Calculations on Ca2Zn3 [No. 71] with r2SCAN meta-GGA yield a colour CIELAB (L*) of 86, a colour CIELAB (a*) of 0.00, a colour CIELAB (b*) of 9 and a colour CIELAB (C*) of 9.
Calculations on the interface of β-AlGaO3 with β-(Al0.625Ga0.375)2O3 (substrate: β-(Al0.625Ga0.375)2O3(001)) with a dielectric-dependent hybrid+SOC (remark: this method failed a lab check: barrier for holes) yield a hole barrier from the first layer into the second of 0.071 eV.
With r2SCAN+U, we obtain for BaMn2(P2O7)2 [No. 2] (at T = 600 K) a lattice thermal conductivity (a) of 2.1 W/(m K), a lattice thermal conductivity (b) of 2.1 W/(m K) and a lattice thermal conductivity (c) of 1.3 W/(m K).
Calculations on Y4TiO4Se4 [No. 12] with HSE06+SOC yield a undoped conductivity over relaxation time (600 K) of 0.00014 ×10¹⁸ per Ω m s and a undoped conductivity over relaxation time (900 K) of 0.011 ×10¹⁸ per Ω m s.
Calculations on LiScNiSi [No. 216] (under biaxial strain of -1.2% in the (001) plane) with DFT (PBEsol) yield an energy relative to the unstrained cell of 2.776 meV/atom and a mean in-plane stress, positive in tension of -2.800 GPa.
With r2SCAN meta-GGA, we obtain for the (010) surface of NbGaSi [Fdd2] a surface energy of 1.93 J/m².
Calculations on a LaN(100) [Fm-3m]/La2Sn2O7(100) [Fd-3m] stack with r2SCAN+rVV10 yield a shortest distance across of 2.04 Å.
With r2SCAN meta-GGA, we obtain for gasparite-(La) (LaAsO4) (remark: without LO-TO splitting) a highest zone-center phonon of 866 cm⁻¹.
Calculations on Sr2YPd4Sn3 [No. 115] with r2SCAN meta-GGA yield an absorption of a small sphere in water (400 to 700 nm) of 26 μm²/μm³ and an absorption of a small sphere in water (700 to 1350 nm) of 7.9 μm²/μm³.
With PET-OMat-S+D3(BJ) (machine-learned potential), we obtain for Sc2GaAlN4 [No. 123] (under biaxial strain of +2.4% in the (001) plane) a volume of 10.6 Å³ per atom.
Calculations on NaMg5Ni2O8 [No. 71] (double counting: following, bands: r2scan, kelvin: 600) with r2SCAN+DMFT at 600 K yield a magnetic ions' share of the states at the poorer edge of the gap by DMFT, taken as 0 if there is no gap or a wide band sets it of 49 %.
With DFT-LDA, we obtain for KAgTiF6 [No. 149] a mean electronic relative permittivity of 2.382, a long-wavelength refractive index (mean over directions) of 1.544 and a birefringence (extraordinary less ordinary index) of -0.133.
Calculations on BaSrMgP2 [No. 36] with HSE06 hybrid DFT yield a calculated least direct gap of 2.01 eV and a calculated band gap with spin-orbit coupling of 1.79 eV.
With r2SCAN meta-GGA, we obtain for La2NiPt4As3 [No. 115] a calculated band gap with spin-orbit coupling of 0.00 eV.
With r2SCAN meta-GGA, we obtain for Al on Ga's site next to F on O's site in InGaZnO4 [P2/m] (an ordered alloy) a binding energy (positive if they attract) (Al_Ga(0) + F_O(+1) → Al_Ga–F_O(+1)) of 0.06 eV.
With r2SCAN+DMFT at 600 K with a fixed double counting, we obtain for TaRu7 [No. 187] a magnetic ions' share of the states at the poorer edge of the gap by DMFT, taken as 0 if there is no gap or a wide band sets it of 0.00 %.